Computed values

r²SCAN predicts that tetragonal Mg$_{2}$AuBi (space group P4/mmm, #123) (remark: metallic, and in good metals electrons carry most of the heat) has a Pugh's ductility index (B/G) of 5.06, a P-wave velocity V$_{P}$ of 2.99 km s⁻¹, a shear wave velocity of 1.18 km s⁻¹, an average sound velocity of 1.34 km s⁻¹, a Debye temp. of 142 K and a minimal lattice thermal conductivity (k$_{min}$) of 0.38 W/m·K.
r²SCAN gives tetragonal LaNiAs$_{2}$ (space group I$\bar{4}$m2, #119) (remark: metallic, and in good metals electrons carry most of the heat) a Pugh's ductility index (B/G) of 1.66, a P-wave velocity V$_{P}$ of 5.05 km s⁻¹, a shear wave velocity of 2.92 km s⁻¹, an average sound velocity of 3.24 km s⁻¹, a Debye temp. of 353 K and a minimal lattice thermal conductivity (k$_{min}$) of 0.81 W/m·K.